formula	space group	method	result
aluminum telluride (Al2Te3)	R3	r2SCAN+rVV10	mean Bader basin volume (Al) 9.0 Å³; mean Bader basin volume (Te) 46.7 Å³
Li3AuHg2In3 intermetallic	P-62m	DFT (r2SCAN)	mean Bader basin volume (Li) 4.0 Å³; mean Bader basin volume (Au) 27.6 Å³; mean Bader basin volume (Hg) 33.0 Å³; mean Bader basin volume (In) 25.7 Å³
lanthanum zirconium antimonide (LaZrSb)	P4/nmm	r2SCAN+rVV10	mean Bader basin volume (La) 27.1 Å³; mean Bader basin volume (Zr) 20.8 Å³; mean Bader basin volume (Sb) 36.3 Å³
Ta6Cr5Ru intermetallic	Immm	DFT (r2SCAN)	mean Bader basin volume (Ta) 15.7 Å³; mean Bader basin volume (Cr) 13.2 Å³; mean Bader basin volume (Ru) 19.2 Å³
zinc manganese telluride (Zn2MnTe3)	P3m1	r2SCAN+rVV10	mean Bader basin volume (Zn) 17.0 Å³; mean Bader basin volume (Mn) 16.9 Å³; mean Bader basin volume (Te) 41.1 Å³
Mo3Te2S4	P3m1	r2SCAN+rVV10	mean Bader basin volume (Mo) 13.7 Å³; mean Bader basin volume (Te) 28.3 Å³; mean Bader basin volume (S) 22.7 Å³
La2NiIr4Ga3 intermetallic	P-4m2	DFT (r2SCAN)	mean Bader basin volume (La) 20.3 Å³; mean Bader basin volume (Ni) 13.4 Å³; mean Bader basin volume (Ir) 22.9 Å³; mean Bader basin volume (Ga) 13.1 Å³
GdRuCu	Imma	DFT (r2SCAN)	mean Bader basin volume (Gd) 16.8 Å³; mean Bader basin volume (Ru) 19.8 Å³; mean Bader basin volume (Cu) 14.8 Å³
Co8Au intermetallic	I4/mmm	DFT (r2SCAN)	mean Bader basin volume (Co) 10.9 Å³; mean Bader basin volume (Au) 17.4 Å³
La2MgIn9	P4/mmm	DFT (r2SCAN)	mean Bader basin volume (La) 24.1 Å³; mean Bader basin volume (Mg) 7.8 Å³; mean Bader basin volume (In) 28.6 Å³
Ni5AgGa4 intermetallic	P4/mmm	DFT (r2SCAN)	mean Bader basin volume (Ni) 12.0 Å³; mean Bader basin volume (Ag) 16.0 Å³; mean Bader basin volume (Ga) 11.7 Å³
francium zinc bromide (FrZn2Br5)	P21/m	r2SCAN+rVV10	mean Bader basin volume (Fr) 42.8 Å³; mean Bader basin volume (Zn) 13.9 Å³; mean Bader basin volume (Br) 38.0 Å³
calcium tin sulfide (Ca3Sn2S7)	P63	r2SCAN+rVV10	mean Bader basin volume (Ca) 13.7 Å³; mean Bader basin volume (Sn) 16.6 Å³; mean Bader basin volume (S) 33.6 Å³
YCoGa4 intermetallic	Cmcm	DFT (r2SCAN)	mean Bader basin volume (Y) 15.4 Å³; mean Bader basin volume (Co) 14.4 Å³; mean Bader basin volume (Ga) 17.6 Å³
barium gadolinium palladium oxide (BaGd2PdO5)	P4/mbm	DFT (r2SCAN)	mean Bader basin volume (Ba) 22.4 Å³; mean Bader basin volume (Gd) 13.8 Å³; mean Bader basin volume (Pd) 16.1 Å³; mean Bader basin volume (O) 12.5 Å³
YSc3Ag2 intermetallic	Pmc21	DFT (r2SCAN)	mean Bader basin volume (Y) 18.6 Å³; mean Bader basin volume (Sc) 14.4 Å³; mean Bader basin volume (Ag) 38.6 Å³
Zr2CuGe	P21/m	DFT (r2SCAN)	mean Bader basin volume (Zr) 15.8 Å³; mean Bader basin volume (Cu) 18.9 Å³; mean Bader basin volume (Ge) 22.7 Å³
ZrTi intermetallic	Amm2	DFT (r2SCAN)	mean Bader basin volume (Zr) 23.0 Å³; mean Bader basin volume (Ti) 17.8 Å³
rubidium iron fluoride (RbFe2F6)	Pnma	r2SCAN+U	mean Bader basin volume (Rb) 27.4 Å³; mean Bader basin volume (Fe) 8.5 Å³; mean Bader basin volume (F) 14.6 Å³
ZnCoAl4O8	F-43m	r2SCAN+U	mean Bader basin volume (Zn) 10.2 Å³; mean Bader basin volume (Co) 10.6 Å³; mean Bader basin volume (Al) 3.2 Å³; mean Bader basin volume (O) 12.4 Å³
praseodymium lutetium selenide (PrLuSe3)	Cmcm	r2SCAN+rVV10	mean Bader basin volume (Pr) 20.3 Å³; mean Bader basin volume (Lu) 14.3 Å³; mean Bader basin volume (Se) 31.8 Å³
Ca2InBi2 intermetallic	P63/mmc	r2SCAN+rVV10	mean Bader basin volume (Ca) 16.4 Å³; mean Bader basin volume (In) 28.4 Å³; mean Bader basin volume (Bi) 47.5 Å³
2H-WTe2	-	r2SCAN+rVV10	mean Bader basin volume (W) 16.8 Å³; mean Bader basin volume (Te) 30.1 Å³
silver mercury vanadium oxide (AgHgVO4)	C2	DFT (r2SCAN)	mean Bader basin volume (Ag) 18.5 Å³; mean Bader basin volume (Hg) 18.7 Å³; mean Bader basin volume (V) 7.5 Å³; mean Bader basin volume (O) 13.7 Å³
neodymium nickel antimonide (NdNiSb2)	P4/nmm	DFT (r2SCAN)	mean Bader basin volume (Nd) 20.5 Å³; mean Bader basin volume (Ni) 14.5 Å³; mean Bader basin volume (Sb) 29.7 Å³
vanadium chromium arsenide (V2CrAs4)	C2/m	DFT (r2SCAN)	mean Bader basin volume (V) 10.4 Å³; mean Bader basin volume (Cr) 10.5 Å³; mean Bader basin volume (As) 22.6 Å³
Mg2Pd2AgZn5	P4/mbm	DFT (r2SCAN)	mean Bader basin volume (Mg) 6.3 Å³; mean Bader basin volume (Pd) 22.6 Å³; mean Bader basin volume (Ag) 20.6 Å³; mean Bader basin volume (Zn) 16.4 Å³
zirconium cobalt silicide (Zr2CoSi)	Amm2	DFT (r2SCAN)	mean Bader basin volume (Zr) 15.0 Å³; mean Bader basin volume (Co) 18.8 Å³; mean Bader basin volume (Si) 21.2 Å³
Ti4Mn2Si5	Ibam	DFT (r2SCAN)	mean Bader basin volume (Ti) 10.3 Å³; mean Bader basin volume (Mn) 11.6 Å³; mean Bader basin volume (Si) 17.5 Å³
RaAtF	P4/nmm	r2SCAN+rVV10	mean Bader basin volume (Ra) 29.5 Å³; mean Bader basin volume (At) 51.4 Å³; mean Bader basin volume (F) 15.3 Å³
ScMgAu6 intermetallic	C2/m	DFT (r2SCAN)	mean Bader basin volume (Sc) 10.2 Å³; mean Bader basin volume (Mg) 5.7 Å³; mean Bader basin volume (Au) 20.9 Å³
NiPd2Zn9 intermetallic	P-1	DFT (r2SCAN)	mean Bader basin volume (Ni) 13.1 Å³; mean Bader basin volume (Pd) 16.7 Å³; mean Bader basin volume (Zn) 13.1 Å³